| Crystal | Space group | Functional | Result |
|---|---|---|---|
| fcc Ir | Fm-3m | r2SCAN | rms vibrational amplitude of iridium along a single axis at T = 298 K 0.047 angstrom |
| orthorhombic Cr2GaV | Ama2, orthorhombic | r2SCAN | rms vibrational amplitude of vanadium along a single axis at T = 298 K 0.069 angstrom; rms vibrational amplitude of chromium along a single axis at T = 298 K 0.071 angstrom; rms vibrational amplitude of gallium along a single axis at T = 298 K 0.070 angstrom |
| Mg3WN3 | Cmcm | r2SCAN | rms vibrational amplitude of magnesium along a single axis at T = 298 K 0.071 angstrom; rms vibrational amplitude of tungsten along a single axis at T = 298 K 0.057 angstrom; rms vibrational amplitude of nitrogen along a single axis at T = 298 K 0.066 angstrom |
| half-Heusler PtSbSc | - | r2SCAN | rms vibrational amplitude of scandium along a single axis at T = 298 K 0.071 angstrom; rms vibrational amplitude of platinum along a single axis at T = 298 K 0.072 angstrom; rms vibrational amplitude of antimony along a single axis at T = 298 K 0.067 angstrom |
| rhombohedral In2MgO6Ti | R3, rhombohedral | r2SCAN | rms vibrational amplitude of magnesium along a single axis at T = 298 K 0.073 angstrom; rms vibrational amplitude of indium along a single axis at T = 298 K 0.066 angstrom; rms vibrational amplitude of titanium along a single axis at T = 298 K 0.065 angstrom; rms vibrational amplitude of oxygen along a single axis at T = 298 K 0.074 angstrom |
| tetragonal Cl4MnRb2 | I4/mmm, tetragonal | r²SCAN+U+rVV10 | rms vibrational amplitude of rubidium along a single axis at T = 298 K 0.163 angstrom; rms vibrational amplitude of manganese along a single axis at T = 298 K 0.116 angstrom; rms vibrational amplitude of chlorine along a single axis at T = 298 K 0.156 angstrom |
| tetragonal FeGeMoO6 | P42nm, tetragonal | r²SCAN+U | rms vibrational amplitude of iron along a single axis at T = 298 K 0.063 angstrom; rms vibrational amplitude of germanium along a single axis at T = 298 K 0.055 angstrom; rms vibrational amplitude of molybdenum along a single axis at T = 298 K 0.052 angstrom; rms vibrational amplitude of oxygen along a single axis at T = 298 K 0.068 angstrom |
| PrLuO3 | Pnma | r2SCAN | rms vibrational amplitude of praseodymium along a single axis at T = 298 K 0.076 angstrom; rms vibrational amplitude of lutetium along a single axis at T = 298 K 0.063 angstrom; rms vibrational amplitude of oxygen along a single axis at T = 298 K 0.092 angstrom |
| tetragonal MgO6OsSr2 | I4/m, tetragonal | r2SCAN | rms vibrational amplitude of strontium along a single axis at T = 298 K 0.088 angstrom; rms vibrational amplitude of magnesium along a single axis at T = 298 K 0.066 angstrom; rms vibrational amplitude of osmium along a single axis at T = 298 K 0.054 angstrom; rms vibrational amplitude of oxygen along a single axis at T = 298 K 0.098 angstrom |
| Ba2ZrSe2S2 | I4/mmm | r²SCAN+rVV10 | rms vibrational amplitude of barium along a single axis at T = 298 K 0.114 angstrom; rms vibrational amplitude of zirconium along a single axis at T = 298 K 0.088 angstrom; rms vibrational amplitude of selenium along a single axis at T = 298 K 0.120 angstrom; rms vibrational amplitude of sulfur along a single axis at T = 298 K 0.116 angstrom |
| orthorhombic GeTe | Pnma, orthorhombic | r²SCAN+rVV10 | rms vibrational amplitude of germanium along a single axis at T = 298 K 0.139 angstrom; rms vibrational amplitude of tellurium along a single axis at T = 298 K 0.130 angstrom |
| tetragonal Al2BiSe4 | P4/nnc, tetragonal | r²SCAN+rVV10 | rms vibrational amplitude of bismuth along a single axis at T = 298 K 0.114 angstrom; rms vibrational amplitude of aluminum along a single axis at T = 298 K 0.109 angstrom; rms vibrational amplitude of selenium along a single axis at T = 298 K 0.109 angstrom |